crystal & symmetry & functional & result \\
\hline
In$_{4}$AuNiCa$_{2}$ & Amm2 & PBEsol & cell volume (Z = 2) 351.7 Å³ \\
CdPbSb2 & I-42d & LDA & cell volume 547.7 Å³; number of formula units Z 4 \\
Nb$_{3}$Rb$_{2}$F$_{9}$ & C2/m & r2SCAN & cell volume 987.3 Å³; number of atoms in the cell 56 \\
WNb3 & R-3m & PET-OMAD-S (machine-learned potential) & cell volume (hexagonal axes, Z = 3) 203.9 Å³ \\
Ba6Sn2NH & Fm-3m & r2SCAN & cell volume (Z = 4) 1366 Å³ \\
SnPd$_{6}$Hf & P4/mmm & PET-OMat-S (machine-learned potential) & cell volume 130.3 Å³; number of formula units Z 1 \\
C$_{2}$H$_{6}$SeSCl$_{2}$ & P2$_{1}$ & r²SCAN+rVV10 & cell volume (24 atoms) 331.7 Å³ \\
Sc$_{4}$Ce$_{3}$O$_{12}$ & R3 & r2SCAN & cell volume (hexagonal axes) 733.6 Å³; number of formula units Z 3 \\